crystal	symmetry	case	theory	computed VBM–CBM gap [eV]
LiAc2MoO6	P2_1/c, No. 14	-	HSE	1.50
TaPd	P4/nmm	-1.5% biaxial strain in the (001) plane	r2SCAN+rVV10	0.00